Computed values

formula & method & remark & static dielectric constant \\
\hline
amorphous Si70B30 oxide & r2SCAN & a learned potential made the glass & 3.658 \\